Computed values

## anti-CdI2-type OTi₂ in P-3m1, at T = 300 K
r²SCAN results
median free path (heat carriers): 47 nm
median speed (heat carriers): 4.1 km/s
median lifetime (heat carriers): 10 ps

## BiIrMg₂O₈ in Cmmm, at T = 600 K
r²SCAN results
median free path (heat carriers): 25 nm
median speed (heat carriers): 3.0 km/s
median lifetime (heat carriers): 7.0 ps

## F₁₂NiSb₂ in P-1, at T = 300 K
r2SCAN+U+rVV10 results
median free path (heat carriers): 11 nm
median speed (heat carriers): 1.9 km/s
median lifetime (heat carriers): 5.6 ps

## MoN₃Y in Pmc2₁, at T = 600 K
r²SCAN results
median free path (heat carriers): 10 nm
median speed (heat carriers): 3.3 km/s
median lifetime (heat carriers): 3.0 ps

## BBaBiO₄ in P2₁/m, at T = 300 K
r²SCAN results
median free path (heat carriers): 15 nm
median speed (heat carriers): 1.9 km/s
median lifetime (heat carriers): 8.0 ps

## B₄O₈U in C2/c, at T = 600 K
r2SCAN+U results
median free path (heat carriers): 14 nm
median speed (heat carriers): 3.1 km/s
median lifetime (heat carriers): 6.5 ps

## BSe in R-3m, at T = 600 K
r2SCAN+rVV10 results
median free path (heat carriers): 68 nm
median speed (heat carriers): 3.1 km/s
median lifetime (heat carriers): 18 ps

## LaSe₆Y₃ in P2₁/m, at T = 600 K
r2SCAN+rVV10 results
median free path (heat carriers): 10 nm
median speed (heat carriers): 2.1 km/s
median lifetime (heat carriers): 5.1 ps

## B₃GdLi₆O₉ in P2₁/c, at T = 300 K
r²SCAN results
median free path (heat carriers): 20 nm
median speed (heat carriers): 3.0 km/s
median lifetime (heat carriers): 5.9 ps

## B₄CuO₁₀Y₂ in P2₁/c, at T = 300 K
r²SCAN results
median free path (heat carriers): 54 nm
median speed (heat carriers): 4.2 km/s
median lifetime (heat carriers): 14 ps

## B₂BaGa₂O₇ in Cmcm, at T = 300 K
r²SCAN results
median free path (heat carriers): 26 nm
median speed (heat carriers): 2.7 km/s
median lifetime (heat carriers): 9.0 ps

## FeLiO₇P₂ in P2₁, at T = 600 K
r2SCAN+U results
median free path (heat carriers): 19 nm
median speed (heat carriers): 3.4 km/s
median lifetime (heat carriers): 4.8 ps